Calculated properties

Within r2SCAN meta-GGA, Rh3Zn2 [R-3m] is found to have a unit cell volume (hexagonal axes) of 207.7 Å³ and a number of atoms in the cell of 15.

Within HISS+SOC, Cd<sub>3</sub>In<sub>2</sub>GaP<sub>3</sub>Se<sub>3</sub> [Cm] is found to have a unit cell volume (24 atoms) of 614.7 Å³.

Within r2SCAN meta-GGA, Ca<sub>3</sub>Al<sub>3</sub>Sn<sub>2</sub>TaO<sub>14</sub> [P321] is found to have a unit cell volume (23 atoms) of 295.1 Å³.

Within MS2, GeSi<sub>3</sub> [P-4m2] is found to have a unit cell volume (4 atoms) of 82.87 Å³ and a volume per atom of 20.72 Å³.